Calculated properties

According to hybrid DFT (HSE06), a vacancy on the O sublattice neighboring Al at the Ti position in rutile TiO₂ [P4₂/mnm] (remark: sensitive to the host's soft mode; shallow levels aren't counted) has a highest stable charge of 2 e and a lowest stable charge of 0 e.

According to r2SCAN+rVV10, the triclinic Pb₂B₂O₅(111) surface [P1] (remark: may be polar) has a surface energy of 0.76 J/m².

At the r2SCAN+rVV10 level, orthorhombic NH₄Cl·NH₃ [Pca2₁] shows a distance to the next valence band of 0.00 eV.

At the hybrid DFT (HSE06) level, trigonal MnSbTe [P3m1] shows a calculated band gap of 0.00 eV.

According to TM, tetragonal CuRh₄ [I4/mmm] has a density of states within about 0.4 eV of the Fermi level of 1.319 states/eV per atom.

At the r2SCAN+rVV10 level, Cu2SnTe2 [C2/c] shows a mean electron mass of 0.21 electron masses.

According to PBEsol+DMFT, Ti2Ag [Cmmm] has a largest lasting moment of a d shell in the paramagnet of 0.496 μB, a largest instantaneous moment of a d shell of 1.746 μB and a mass enhancement of the quasiparticles of 1.418.

According to DFT (r2SCAN), monoclinic Zn₂Sr₂As₃ [C2/m] has an elastic constant (C11) of 109 GPa, an elastic constant (C12) of 23.9 GPa, an elastic constant (C13) of 28.1 GPa, an elastic constant (C22) of 113 GPa, an elastic constant (C23) of 36.0 GPa and an elastic constant (C33) of 97.1 GPa.

According to DFT (r2SCAN), rhombohedral Cu₃AgPt [R3m] has a density of states within about 0.2 eV of the Fermi level of 0.317 states/eV per atom.

At the DFT (r2SCAN) level, orthorhombic GaLiS₂ [Pna2₁] shows an isochoric specific heat at 298 K of 0.613 J/(g K).

At the DFT (r2SCAN) level, In5Zn [Pmma] (on the lattice of Mg5Zn) shows a mean distance to the nearest neighbour of 2.886 Å and a mean distance from the In site to its first shell of neighbours of 3.136 Å.

At the DFT (r2SCAN) level, monoclinic Ni₂Sc₆N [P2₁/c] shows a nearest neighbours (Sc–N) of 2.20 Å and a nearest neighbours (Sc–Ni) of 2.55 Å.

According to r2SCAN+SOC, electrons in Ag3SF [R3] (remark: The undoped crystal's own electrons and holes change the coefficient by 10 μV/K or more up to 10¹⁹ per cm³ at 900 K, and the second set's often at heavier doping and lower temperature too. Those values hang on the gap, and on giving electrons and holes the same relaxation time. r2SCAN usually makes a gap too narrow. HSE06 gives these bands a gap of 1.43 eV) has a highest power factor over relaxation time (300 K) of 2.2 ×10¹⁰ W/(m K² s), a highest power factor over relaxation time (600 K) of 6.1 ×10¹⁰ W/(m K² s) and a highest power factor over relaxation time (900 K) of 11 ×10¹⁰ W/(m K² s).

At the HSE06+SOC level, electrons in the conduction band of monoclinic BiLaO₄ [P2₁/c] shows a highest power factor over relaxation time (300 K) of 3.0 ×10¹⁰ W/(m K² s), a highest power factor over relaxation time (600 K) of 8.2 ×10¹⁰ W/(m K² s) and a highest power factor over relaxation time (900 K) of 15 ×10¹⁰ W/(m K² s).

At the DFT (r2SCAN) level, HfTiCu4 [Cmmm] shows a resistivity times mean free path along worst axis of 62.0 ×10⁻¹⁶ Ω m².

At the DFT (r2SCAN) level, tetragonal ZnPd₃La₂As₄ [P4̄m2] shows an interband ε2 (3 eV) of 13 and an interband ε2 (5 eV) of 8.1.

At the r2SCAN+rVV10 level, monoclinic SnGaS₃ [P2₁] shows an electrons per atom (filled shells, S 3p) of 4.5 and a band centre from the Fermi level (filled shells, S 3p) of -3.69 eV.

According to r2SCAN+rVV10, triclinic PdSeI₂ [P1̄] has a mean Bader basin volume (Pd) of 19.0 Å³, a mean Bader basin volume (Se) of 23.9 Å³ and a mean Bader basin volume (I) of 38.8 Å³.

According to r2SCAN+U, monoclinic Ta₂MnMg₂O₈ [C2/c] has a net moment of 0.00 μB per atom.

At the DFT (r2SCAN) level, monoclinic NiAgS₄ [P2/c] shows an electrons per atom (filled shells, Ag 4d) of 9.8, a band centre from the Fermi level (filled shells, Ag 4d) of -3.72 eV, an electrons per atom (filled shells, Ni 3d) of 8.7, a band centre from the Fermi level (filled shells, Ni 3d) of -1.74 eV, an electrons per atom (filled shells, S 3p) of 4.4 and a band centre from the Fermi level (filled shells, S 3p) of -3.87 eV.

At the DFT (r2SCAN) level, rhombohedral Sn₂Au₂Mg₂La [R3̄m] (remark: metallic, and in good metals electrons carry most of the heat) shows a bulk over shear modulus of 2.70, a longitudinal sound speed of 3.60 km/s, a transverse sound speed of 1.79 km/s, a mean sound speed of 2.01 km/s, a Debye temperature of 211 K and a minimum lattice thermal conductivity of 0.50 W/(m K).

At the DFT (r2SCAN) level, tetragonal Sn₃Co₈Mn₃BaAs₂ [P4/mmm] shows a density of 8.13 g/cm³, an energy above competing phases of 57 meV/atom, a cohesive energy of 4.09 eV/atom and a states at Fermi level of 0.43 per eV per atom.

According to DFT (PBEsol), orthorhombic Ga₃Au₆Nb₂Ta [Cmmm] has a lowest optical phonon at the zone centre (negative if imaginary) of 59.82 cm⁻¹.

According to r2SCAN+rVV10 shifted to the HSE06 gap, triclinic C₁₅H₁₃AgN₈O₃ [P1̄] has a refractive index at 589 nm (at 32° from b) of 1.71, a refractive index at 589 nm (at 56° from c) of 1.79 and a refractive index at 589 nm (at 35° from c) of 1.91.

At the PBE0 level, thenardite (Na₂SO₄) [Fddd] shows a calculated least direct gap of 7.79 eV.

At the hybrid DFT (HSE06) level, Ba2Pb3O8 [C2/m] shows a calculated least direct gap of 2.71 eV.

According to MS0, orthorhombic InSc₂N₃ [Immm] (ε_[100] = +3%, uniaxial) has an energy relative to the unstrained cell of 11.52 meV/atom and a uniaxial stress, positive in tension of 10.32 GPa.

According to r2SCAN+U, Na3Fe2O6 [C2] has an electron mass (at 2° from a) of 3.0 m_e.

According to r2SCAN+rVV10, monoclinic SnTeSe₄ [C2/m] has a vibrational free energy (50 K) of 22 meV/atom, a vibrational free energy (100 K) of 16 meV/atom, a vibrational free energy (200 K) of -10 meV/atom, a vibrational free energy (298 K) of -47 meV/atom, a vibrational free energy (600 K) of -205 meV/atom and a vibrational free energy (1000 K) of -474 meV/atom.

At the DFT (r2SCAN) level, orthorhombic Pd₅Zr [Cmmm] shows a volume of 15.7 Å³ per atom.

According to PET-OMat-S (machine-learned potential), In substituting for Sc in NiAs-type ScTe [P63/mmc] (1 in 18) has a substitution energy of 1.94 eV.

At the DFT (r2SCAN) level, cubic CdLiK₂F₆ [Fm3̄m] shows a states at the Fermi level of 0.40 per eV per atom.